First-principles data

| crystal | symmetry | case | functional | remark | result | measured |
|---|---|---|---|---|---|---|
| ferroelectric orthorhombic zirconia | - | Ca atom occupying a Zr lattice site | r2SCAN with HSE06 band edges | further charges may be stable | spectral width of the emission at T = 300 K (e⁻ capture, initial q = -1) 0.66 eV | - |
| monoclinic Bi2(SeO3)2(SeO4) | C2/c, No. 15 | - | hybrid DFT (HSE06) | - | computed lowest direct bandgap 5.11 eV; computed E_g^SOC 4.51 eV; computed smallest same-k valence-to-conduction gap with SOC 4.58 eV | - |
| RbAgCaH4 | I4mm | - | DFT (r2SCAN) | doubtful | reciprocal of the direction-averaged inverse hole effective mass 1.187 m_0 | - |
| triclinic Cs18Ti4O17 | P-1, No. 2 | native O interstitial | DFT (r2SCAN) | - | binding energy for single-O insertion 1.23 eV; lattice volume expansion due to a single oxygen interstitial 11.6 Å^3; change in total cell magnetisation on addition of one oxygen atom 0.00 μ_B | - |
| rhombohedral perovskite lanthanum aluminate | - | - | DFT (r2SCAN) | - | unit cell dimension a 5.368 Å; unit-cell parameter c 13.11 Å; ρ 6.513 g/cm3; average nearest-neighbor distance ⟨d_NN⟩ 2.027 Å; mean bond length at the Al site for 6-fold coordination 1.903 Å | a = 3.78 Å (perovskite), density 6.51 g/cm³ (rhombohedral perovskite) |
| ZrCuIn2 | P4/mmm | - | DFT (r2SCAN) | - | imaginary dielectric function ε_2 (interband only) at 0.5 eV 20; imaginary dielectric function ε_2 (interband only) at 0.75 eV 21; imaginary dielectric function ε_2 (interband only) at 1 eV 21; imaginary dielectric function ε_2 (interband only) at 1.25 eV 17; imaginary dielectric function ε_2 (interband only) at 1.5 eV 14; imaginary dielectric function ε_2 (interband only) at 2 eV 17 | - |
| YAgTe2 | P-421m | - | r2SCAN and r2SCAN+rVV10 | - | high-frequency dielectric constant ε_∞ 9.74; ionic contribution to the dielectric constant 7.50; optical index n 3.12; n_max − n_min 0.142; electronic zero-frequency reflectivity R(0) 0.265; electronic dipole polarizability 20.8 Å³ per formula unit | - |
| ZnMo8O10 | I41 | - | r2SCAN+U | - | density of states effective mass for electrons 13 m_0; effective density of states in the conduction band at 300 K 1.1e+21 cm⁻³; CB1–CB2 separation within the CBM spin channel 0.00 eV; valence-band hole effective mass 1.0 m_0; hole DOS mass m_dh 3.9 m_0; valence-band effective DOS at 300 K 1.9e+20 cm⁻³ | - |
| a-Si0.22B0.56O0.08H0.14 (density 1.694 g/cm³) | - | - | r2SCAN+rVV10 | a learned potential made the glass | harmonic phonon specific heat at 500 K 1.37 J g⁻¹ K⁻¹; harmonic phonon specific heat at 600 K 1.47 J g⁻¹ K⁻¹ | - |
| RuIr2Ga4 | I4/mmm | 99Ru Mössbauer spectrum | DFT (r2SCAN) | - | δ(Ru) relative to metallic Ru -0.62 mm/s; quadrupole coupling eQV_zz at the Ru site -0.28 mm/s; ruthenium electric field gradient (V_zz) -3.62 ×10²¹ V/m²; η_Q(Ru) 0.00 | - |
| Pb2FeNbO6 | Fm-3m | - | DFT (r2SCAN) | not the ground state | ΔE_f -1.9 eV atom⁻¹ | - |
| tetragonal BaCaMnO4 | I4mm, No. 107 | uniaxial [001] strain of +0.5% | hybrid DFT (HSE06) | doubtful | reciprocal of the direction-averaged inverse hole effective mass 1.103 m_0 | - |
| cubic TiNbVW | F-43m, No. 216 | +1.5% isotropic strain within the (001) plane | DFT (PBEsol) | - | lowest ω_opt(Γ) (< 0 if imaginary) 157.9 cm^-1 | - |
| V2CSb | P63/mmc | - | DFT (r2SCAN) | - | vanadium electric field gradient (V_zz) -0.29 ×10²¹ V/m²; η_Q(V) 0.00; V quadrupolar coupling magnitude 0.369 MHz; highest NQR transition frequency for V 0.079 MHz; carbon electric field gradient (V_zz) 0.19 ×10²¹ V/m²; η_Q(C) 0.00 | - |
| rhombohedral Nb2CoAl3 | R-3m, No. 166 | - | hybrid DFT (HSE06) | - | average DOS within approximately ±0.2 eV of the Fermi level 0.541 states/eV per atom; VRH shear modulus G 108.5 GPa; E_Hill 270.0 GPa; c11 313.1 GPa; c12 90.58 GPa; c13 115.0 GPa | - |
| hexagonal Cu2Al(21-30) surface | P63/mmc, No. 194 | - | DFT (r2SCAN) | - | surface energy σ 1.5 J/m² | - |